Simulation summary

formula	space group	theory	unit cell volume (2 atoms) [Å³]
hcp V	P63/mmc	PET-OMat-S (machine-learned potential)	27.74